Q: What does r²SCAN give for Ti5NbC3 (C2/m)?
A: The unit cell volume (36 atoms) is 478.8 Å³ and the volume per atom is 13.30 Å³.

Task: estimate the DFT-LDA result for monoclinic Ge2Si4C (Cm, no. 8).
Answer: unit cell volume 478.4 Å³, number of formula units Z 4 and volume per atom 17.09 Å³

Task: estimate the PBEsol+D3(BJ) result for rhombohedral Cd2GaBiO6 (R3, no. 146).
Answer: unit cell volume (hexagonal axes, 30 atoms) 369.0 Å³

Q: What does r2SCAN+U give for monoclinic PbCd2CoF8 (P2/m, no. 10)?
A: The unit cell volume is 160.6 Å³, the number of atoms in the cell is 12 and the volume per atom is 13.38 Å³.

Task: estimate the r²SCAN result for monoclinic Hf3ZrNi4Ga2Sb2 (C2, no. 5).
Answer: unit cell volume 424.5 Å³ and number of formula units Z 2

Task: estimate the r2SCAN+rVV10 result for orthorhombic CaMnTiN3 (Pnma, no. 62).
Answer: unit cell volume 518.9 Å³, number of atoms in the cell 48 and volume per atom 10.81 Å³

Q: What does r²SCAN give for orthorhombic Pd3Pt3Cu2 (Pmmm, no. 47)?
A: The unit cell volume is 114.1 Å³ and the number of atoms in the cell is 8.

Q: What does r²SCAN give for orthorhombic ScW2Re3B4 (Pmmm, no. 47)?
A: The unit cell volume (10 atoms) is 114.5 Å³ and the volume per atom is 11.45 Å³.

Task: estimate the r²SCAN result for tetragonal YAg2Zn2 (I4/mmm, no. 139).
Answer: unit cell volume (10 atoms) 191.9 Å³

Q: What does vdW-DF-cx give for rhombohedral GaInAsSb (R3m, no. 160)?
A: The unit cell volume (hexagonal axes) is 352.0 Å³ and the number of formula units Z is 3.

Task: estimate the PET-OMat-S (machine-learned potential) result for hexagonal Zr6CoRu3Sn6 (P-6, no. 174).
Answer: unit cell volume 321.6 Å³, number of formula units Z 1 and volume per atom 20.10 Å³

Q: What does r2SCAN+rVV10 give for Na2TlBS3 (Cm)?
A: The unit cell volume is 301.1 Å³ and the number of formula units Z is 2.

Task: estimate the GGA-PBEsol result for trigonal AlMoN2 (P-3m1, no. 164).
Answer: unit cell volume (4 atoms) 36.43 Å³

Q: What does MS-PBEl give for hexagonal TaSnSe2 (P-6m2, no. 187)?
A: The unit cell volume is 94.46 Å³ and the number of formula units Z is 1.

Task: estimate the HSEsol result for CaCu2S2 (P-3m1).
Answer: unit cell volume 84.10 Å³ and number of formula units Z 1

Task: estimate the MACE-MPA-0 (machine-learned potential) result for tetragonal PbGe (I-4m2, no. 119).
Answer: unit cell volume 104.9 Å³ and number of formula units Z 2

Task: estimate the DFT-LDA result for cubic TiCoBi (F-43m, no. 216).
Answer: unit cell volume 205.1 Å³ and number of formula units Z 4

Task: estimate the GGA-PBEsol result for orthorhombic zinc monoarsenide (Pbca, no. 61).
Answer: unit cell volume (16 atoms) 304.5 Å³

Task: estimate the r2SCAN+rVV10 result for trigonal Si6C8N3F15 (P-3, no. 147).
Answer: unit cell volume 782.1 Å³ and number of formula units Z 2

Q: What does GGA-PBEsol give for CdZn3S4 (P3m1)?
A: The unit cell volume is 164.7 Å³ and the number of formula units Z is 1.

Q: What does PET-MAD-S 1.6 (machine-learned potential) give for orthorhombic CuSc (Cmcm, no. 63)?
A: The unit cell volume (Z = 4) is 142.0 Å³ and the volume per atom is 17.74 Å³.

Task: estimate the r2SCAN+rVV10 result for orthorhombic Y7SbSe5 (Cmcm, no. 63).
Answer: unit cell volume 1303 Å³, number of atoms in the cell 52 and volume per atom 25.05 Å³

Task: estimate the HISS result for rhombohedral Cd2Ni3Si (R-3m, no. 166).
Answer: unit cell volume (hexagonal axes) 242.1 Å³ and number of atoms in the cell 18

Task: estimate the MACE-MPA-0 (machine-learned potential) result for MgLuNO (P4/mmm).
Answer: unit cell volume (Z = 1) 47.31 Å³ and volume per atom 11.83 Å³

Task: estimate the GGA-PBEsol result for monoclinic potassium hexachlorostannate.
Answer: unit cell volume (Z = 2) 504.6 Å³

Task: estimate the GGA-PBE result for hexagonal TlAgTe (P-62m, no. 189).
Answer: unit cell volume (Z = 3) 255.7 Å³

Task: estimate the PET-OMAD-S (machine-learned potential) result for orthorhombic InGa (Aem2, no. 39).
Answer: unit cell volume 377.1 Å³ and number of formula units Z 8

Q: What does r2SCAN+D4 give for trigonal silver iodide (P-3m1, no. 164)?
A: The unit cell volume (Z = 2) is 130.0 Å³ and the volume per atom is 32.51 Å³.

Q: What does r²SCAN give for hexagonal YMnTl (P-62m, no. 189)?
A: The unit cell volume (Z = 3) is 214.2 Å³ and the volume per atom is 23.80 Å³.

Task: estimate the r2SCAN+D4 result for monoclinic As2Se6S (C2/m, no. 12).
Answer: unit cell volume 407.0 Å³, number of atoms in the cell 18 and volume per atom 22.61 Å³

Q: What does r²SCAN give for tetragonal BaMnBiF (P4/nmm, no. 129)?
A: The unit cell volume is 205.1 Å³ and the number of formula units Z is 2.

Q: What does r2SCAN+U give for tetragonal rubidium ferrite (P41212, no. 92)?
A: The unit cell volume is 277.3 Å³ and the number of atoms in the cell is 16.